DFT results

* Ca3Al2N4 (C2/c), Si on Al's site: HSE (0/+) thermodynamic transition level above the valence band edge 3.69 eV, (0/+) thermodynamic transition level below the conduction band edge 0.06 eV
* SiB3 (Imma), Ga on Si's site, site 8h at 0 0.15 0.0: r2SCAN with HSE06 band edges (remark: further charges may be stable) (−/0) thermodynamic transition level above the valence band edge 1.09 eV, (−/0) thermodynamic transition level below the conduction band edge 1.09 eV
* hafnium tin oxide (HfSnO4) (#65), Al_Hf defect: HSE (remark: further charges may be stable) (−/0) thermodynamic transition level above the valence band edge 0.70 eV, (−/0) thermodynamic transition level below the conduction band edge 3.41 eV
* BeO (P42/mnm), O vacancy: DD-RSH-CAM (remark: further charges may be stable) (+/2+) thermodynamic transition level above the valence band edge 5.40 eV, (+/2+) thermodynamic transition level below the conduction band edge 5.94 eV, (0/+) thermodynamic transition level above the valence band edge 5.64 eV, (0/+) thermodynamic transition level below the conduction band edge 5.70 eV, (2−/0) thermodynamic transition level above the valence band edge 9.63 eV, (2−/0) thermodynamic transition level below the conduction band edge 1.71 eV
* Ag1 Al3 As2 Se2 (#115), Vac_Se defect: DD-RSH-CAM (0/2+) thermodynamic transition level above the valence band edge 0.67 eV, (0/2+) thermodynamic transition level below the conduction band edge 1.77 eV, (−/0) thermodynamic transition level above the valence band edge 1.41 eV, (−/0) thermodynamic transition level below the conduction band edge 1.04 eV, (2−/−) thermodynamic transition level above the valence band edge 2.04 eV, (2−/−) thermodynamic transition level below the conduction band edge 0.40 eV
* sodium phosphide (NaP15) (#2), C_P defect, 2i position, fractional coordinates 0.02, 0.44, 0.34: r2SCAN+rVV10 with HSE06 band edges (−/0) thermodynamic transition level above the valence band edge 0.59 eV, (−/0) thermodynamic transition level below the conduction band edge 1.45 eV
* As1 Ca1 Mg1 Sb1 Sr1 (#36), H_i defect: HSE (−/+) thermodynamic transition level above the valence band edge 0.63 eV, (−/+) thermodynamic transition level below the conduction band edge 0.93 eV
* CuBeGaSe3 (Cm), Al on Be's site: DD-RSH-CAM (remark: further charges may be stable) (−/+) thermodynamic transition level above the valence band edge 2.31 eV, (−/+) thermodynamic transition level below the conduction band edge 0.03 eV
* diamond-cubic germanium, H_i–P_Ge pair: HSE (remark: at or just beyond a band edge in HSE06) (0/2+) thermodynamic transition level above the valence band edge -0.09 eV, (0/2+) thermodynamic transition level below the conduction band edge 0.84 eV
* glassy SrTiO (atomic ratio Sr:Ti:O = 20:20:60), Ge_Ti defect, averaged over sites: HSE (remark: this method failed its lab check; a learned potential made the glass; the carrier often lies away from the defect) (0/+) thermodynamic transition level above the valence band edge 0.90 eV, (0/+) thermodynamic transition level below the conduction band edge 3.90 eV, (−/0) thermodynamic transition level above the valence band edge 4.18 eV, (−/0) thermodynamic transition level below the conduction band edge 0.62 eV, (2−/−) thermodynamic transition level above the valence band edge 3.81 eV, (2−/−) thermodynamic transition level below the conduction band edge 0.99 eV
* Mg3WO6 (R-3), Nb on W's site, site 3a at 0 0 0: r2SCAN with HSE06 band edges (−/0) thermodynamic transition level above the valence band edge 1.28 eV, (−/0) thermodynamic transition level below the conduction band edge 3.53 eV
* lithium dysprosium antimonide (Li3DySb2) (#164), Dy_Li defect, 1a site at (0, 0, 0): r2SCAN with HSE06 band edges (remark: further charges may be stable; 4f levels left out) (+/2+) thermodynamic transition level above the valence band edge 0.10 eV, (+/2+) thermodynamic transition level below the conduction band edge 0.03 eV, (0/+) thermodynamic transition level above the valence band edge 0.12 eV, (0/+) thermodynamic transition level below the conduction band edge 0.01 eV
* magnesium gallium oxide (MgGa4O7) (#15), Li_Mg defect: r2SCAN with HSE06 band edges (remark: further charges may be stable) (−/0) thermodynamic transition level above the valence band edge 1.64 eV, (−/0) thermodynamic transition level below the conduction band edge 2.86 eV
* Cu1 Ge1 P1 S1 (#160), S_P defect: r2SCAN with HSE06 band edges (0/+) thermodynamic transition level above the valence band edge 0.50 eV, (0/+) thermodynamic transition level below the conduction band edge 0.15 eV
* alpha-aluminum(III) oxide (#167), Mg_Al defect: HSE (0/+) thermodynamic transition level above the valence band edge 0.28 eV, (0/+) thermodynamic transition level below the conduction band edge 7.82 eV, (−/0) thermodynamic transition level above the valence band edge 0.69 eV, (−/0) thermodynamic transition level below the conduction band edge 7.42 eV [experiment: Al2O3 (sapphire, R-3c): defect level above the valence band = 0.7 eV (single crystal, for Mg, 220 to 300 K, acceptor, thermal energy to free trapped hole, compensated crystals after UV excitation, thermal recombination kinetics)]
* rutile titanium(IV) oxide, Mg_Ti defect: HSE (remark: further charges may be stable) (2−/0) thermodynamic transition level above the valence band edge 0.44 eV, (2−/0) thermodynamic transition level below the conduction band edge 2.96 eV
* Sb2(SO4)3 (antimonous sulfate) (#14), Cu_i defect: HSE (+/2+) thermodynamic transition level above the valence band edge 1.87 eV, (+/2+) thermodynamic transition level below the conduction band edge 3.71 eV, (−/+) thermodynamic transition level above the valence band edge 4.05 eV, (−/+) thermodynamic transition level below the conduction band edge 1.53 eV
* beta-gallium sesquioxide, Ti_Ga defect: r²SCAN (0/+) thermodynamic transition level above the valence band edge 2.99 eV
* indium aluminum nitride (In2AlN3) (#36), N_i defect: HSE (+/2+) thermodynamic transition level above the valence band edge 0.46 eV, (+/2+) thermodynamic transition level below the conduction band edge 1.60 eV, (0/+) thermodynamic transition level above the valence band edge 1.96 eV, (0/+) thermodynamic transition level below the conduction band edge 0.10 eV
* tetragonal strontium tin oxide, Sn_i defect: HSE (remark: further charges may be stable) (2+/4+) thermodynamic transition level above the valence band edge 2.15 eV, (2+/4+) thermodynamic transition level below the conduction band edge 1.33 eV, (+/2+) thermodynamic transition level above the valence band edge 3.43 eV, (+/2+) thermodynamic transition level below the conduction band edge 0.05 eV, (0/+) thermodynamic transition level above the valence band edge 3.47 eV, (0/+) thermodynamic transition level below the conduction band edge 0.01 eV
* B3 O9 Rb1 Zn4 (#13), Vac_B defect, Wyckoff position 2f (0.5, 0.65, 0.25): r2SCAN with HSE06 band edges (remark: further charges may be stable) (+/2+) thermodynamic transition level above the valence band edge 0.68 eV, (+/2+) thermodynamic transition level below the conduction band edge 4.09 eV, (0/+) thermodynamic transition level above the valence band edge 1.79 eV, (0/+) thermodynamic transition level below the conduction band edge 2.97 eV, (−/0) thermodynamic transition level above the valence band edge 1.84 eV, (−/0) thermodynamic transition level below the conduction band edge 2.93 eV
* calcium magnesium oxide (Ca3MgO4) (#65), Vac_Ca defect, 2a site at (0, 0, 0): r2SCAN with HSE06 band edges (remark: further charges may be stable) (2−/−) thermodynamic transition level above the valence band edge 1.17 eV, (2−/−) thermodynamic transition level below the conduction band edge 4.45 eV
* Bi2In4S9 (P-3c1), Sn on In's site, site 4d at 1/3 2/3 0.02: HSE (remark: further charges may be stable) (−/+) thermodynamic transition level above the valence band edge 1.41 eV, (−/+) thermodynamic transition level below the conduction band edge 0.54 eV
* 4H-gallium monoselenide, F_Se defect, 2a site at (0, 0, 0.36): HSE (0/+) thermodynamic transition level above the valence band edge 0.84 eV, (0/+) thermodynamic transition level below the conduction band edge 1.02 eV, (−/0) thermodynamic transition level above the valence band edge 0.97 eV, (−/0) thermodynamic transition level below the conduction band edge 0.89 eV
* ordered Sn0.25Ge0.75O2 (#71), H_i defect: r2SCAN with HSE06 band edges (0/+) thermodynamic transition level above the valence band edge 3.26 eV, (0/+) thermodynamic transition level below the conduction band edge 0.02 eV
* cubic gallium monoarsenide, O_As–Ga_As pair: HSE (remark: the host may rearrange around Ga_As–O_As(-3); at or just beyond a band edge in HSE06) (3−/−) thermodynamic transition level above the valence band edge 1.43 eV, (3−/−) thermodynamic transition level below the conduction band edge -0.08 eV
* rubidium antimonide (RbSb2) (#12), O_Sb defect, 4i position, fractional coordinates 0.43, 0, 0.18: r2SCAN+rVV10 with HSE06 band edges (−/0) thermodynamic transition level above the valence band edge 0.08 eV, (−/0) thermodynamic transition level below the conduction band edge 0.80 eV
* olivine-type magnesium thioaluminate, N_S defect, 4c site (0.42, 0.25, 0.29): r2SCAN with HSE06 band edges (remark: further charges may be stable) (−/0) thermodynamic transition level above the valence band edge 0.95 eV, (−/0) thermodynamic transition level below the conduction band edge 3.11 eV
* ordered Mg0.5Zn0.5Se (#156), Vac_Zn defect: HSE (remark: further charges may be stable) (0/2+) thermodynamic transition level above the valence band edge 0.73 eV, (0/2+) thermodynamic transition level below the conduction band edge 2.05 eV, (2−/0) thermodynamic transition level above the valence band edge 1.12 eV, (2−/0) thermodynamic transition level below the conduction band edge 1.65 eV
* feldspar-type SrGa2Si2O8, F_O defect, Wyck. 8f, x/a = 0.14, y/b = 0.46, z/c = 0.39: HSE (−/+) thermodynamic transition level above the valence band edge 4.59 eV, (−/+) thermodynamic transition level below the conduction band edge 1.27 eV
* calcium platinum oxide (Ca2Pt3O8) (#166), H_i defect: DD-RSH-CAM (−/+) thermodynamic transition level above the valence band edge 2.46 eV, (−/+) thermodynamic transition level below the conduction band edge 1.71 eV
* monoclinic CaGe2O5, Vac_Ge defect, Wyckoff 4e, x = 0, y = 0.69, z = 0.25: r2SCAN with HSE06 band edges (2−/0) thermodynamic transition level above the valence band edge 2.38 eV, (2−/0) thermodynamic transition level below the conduction band edge 2.25 eV, (3−/2−) thermodynamic transition level above the valence band edge 2.83 eV, (3−/2−) thermodynamic transition level below the conduction band edge 1.80 eV, (4−/3−) thermodynamic transition level above the valence band edge 3.27 eV, (4−/3−) thermodynamic transition level below the conduction band edge 1.35 eV